double perovskite Ca2ScSbO6, Ca_Sc defect | r2SCAN with HSE06 band edges | FWHM at 300 K of the luminescence from electron capture by a centre of charge 0: 0.74 eV
tetragonal Cd12Ge17B8O58 (P-4) | HSE06+D3 | calculated E_gap: 3.90 eV; vs measured: Cd12Ge17B8O58 (phase not stated): band gap 4.27 eV (powder)
orthorhombic Mg3Ru (Pmmn) | r²SCAN | real permittivity ε′ at 633 nm: -2.2 | imaginary part of the dielectric function at 633 nm: 22
hexagonal CrRhAs (P-62m) | r²SCAN | partial DOS of Cr 3d states at EF per eV and Cr atom: 0.42 | partial DOS of Rh 4d states at EF per eV and Rh atom: 0.37 | partial DOS of As 4s states at EF per eV and As atom: 0.028 | partial DOS of As 4p states at EF per eV and As atom: 0.18
tetragonal TaNi9Ga2 (P4/mmm) | r²SCAN | spin-spiral stabilization energy relative to the most stable collinear configuration: 0.0 meV per magnetic atom | angular deviation δθ from collinearity for the nearest twisted spin pair in the magnetic spiral: 0.00 degrees | turn angle per unit length of the magnetic spiral: 0 ° per nm
CaF2 (Fm-3m), La on Ca's site next to O on F's site | r²SCAN (remark: the host may rearrange around La_Ca–O_F(+2)) | (2+/+) thermodynamic transition level above the valence band edge: 0.48 eV
monoclinic Ca3Sc2NpN6 (C2/m) | HSE | calculated smallest direct gap: 2.80 eV
tetragonal MgSn3Te4 (001) surface (P4/mmm), outermost layer half a plane of SnTe, subsurface Sn | r2SCAN+rVV10 | direction-averaged surface stress (tensile positive): 0.4 N/m
La2Y2S3 (C2/m) | r2SCAN+rVV10 | single-crystal elastic constant C11: 98.6 GPa | single-crystal elastic constant C12: 51.5 GPa | single-crystal elastic constant C13: 56.4 GPa | single-crystal elastic constant C22: 118 GPa | single-crystal elastic constant C23: 40.1 GPa | single-crystal elastic constant C33: 139 GPa
Rb2NaTlCl6 (P21/c) | r2SCAN+rVV10 | valence-band separation Ev1 − Ev2: 0.00 eV
orthorhombic Sc4PtTe (Pnma) | r²SCAN | signed spin polarisation of the current (majority +, minority −): 0.00 % | minimum plasma energy ħω_p over all directions: 1.01 eV | free-carrier plasma frequency along the direction where it is highest: 3.48 eV | resistivity × mean free path (ρλ): 26.0 10⁻¹⁶ Ω m² | ρ0λ along the optimal transport axis: 10.5 10⁻¹⁶ Ω m² | ρλ along the worst axis: 99.0 10⁻¹⁶ Ω m²
Sr2SnTeSe5 (Cmc21), 119Sn Mössbauer spectrum | r2SCAN+rVV10 | isomer shift (IS) at the Sn site relative to CaSnO3 or SnO2: 2.21 mm/s | tin quadrupole splitting Δ: 0.71 mm/s | zz component of the Sn electric-field-gradient tensor in its principal axis system: -7.84 ×10²¹ V/m² | EFG asymmetry parameter η at the Sn site: 0.76
MnPd3Au4 (Immm) | r²SCAN | N(E) within ~0.2 eV of EF: 0.328 states/eV per atom | spin polarization ratio near the Fermi energy: -21.21 % | largest local magnetic moment (spin contribution): 4.245 Bohr magnetons
cubic HfAuIn (F-43m) | GGA-PBEsol | electron effective mass: 0.30 m_e
α-ThNi2P2 | r²SCAN | heat of formation: -1.12 eV/atom
trigonal Ba6PtRu2O12Cl2 (P-3m1), ruthenium-99 Mössbauer spectra | r²SCAN | Ru isomer shift relative to Ru metal: 0.05 mm/s | Ru quadrupole coupling constant: 0.01 mm/s | zz component of the Ru electric-field-gradient tensor in its principal axis system: 0.105 ×10²¹ V/m² | EFG asymmetry parameter η at the Ru site: 0.99
rhombohedral ZrNbC2 (R-3m) | r²SCAN | CIE L*: 62 | a* coordinate in CIELAB color space: 1 | b*: -12 | CIE 1976 a,b chroma: 12
Pm-3m LaMg(110) on R3m GeTe(11-20) | r2SCAN+rVV10 (remark: this method failed a lab check: work of separation) | work of interfacial separation: 2.70 J/m^2
hexagonal Au2Ga2Sn (P63/mmc) | r²SCAN | product of resistivity and electron mean free path along the least favourable axis: 24.4 ×10⁻¹⁶ Ω m²
monoclinic In5P2As3 (Cm), at 1.5 GPa | r²SCAN (remark: without LO-TO splitting) | highest-frequency Γ mode without LO–TO splitting: 329 1/cm
hexagonal Nb4VS8 (P63/mmc) | GGA-PBEsol | plasma frequency of the majority-spin carriers: 1.1 eV | majority-spin density of states at the Fermi level: 0.23 per eV per atom | λep for majority-spin carriers: 0.31 | spin-resolved λtr for the majority channel: 0.34 | plasma frequency of the minority-spin carriers: 1.4 eV | minority-spin electronic density of states N_↓(EF): 0.12 per eV per atom
triclinic Y4Zr3O12 (P1), at 300 K | r²SCAN | frequency at which the normalised accumulated lattice thermal conductivity reaches 50%: 60 1/cm | frequency at which the normalised accumulated lattice thermal conductivity reaches 90%: 179 1/cm
C2HN3 (Cmc21) | r²SCAN | phonon cutoff frequency: 3335 1/cm | highest Γ-point LO phonon wavenumber: 3335 1/cm | average phonon frequency ⟨ω⟩: 1008 1/cm | equivalent Debye temperature for the first phonon frequency moment: 1935 K | largest phonon DOS gap: 1577 1/cm | zero-point energy (ZPE): 187.6 meV/atom
C15 LaMg2 (Fd-3m) | GGA-PBEsol | mass density: 3.80 g/cc | decomposition energy (negative if stable): 10 meV/atom | density of states at the Fermi level: 0.89 per eV per atom; vs measured: density 3.677 g/cm³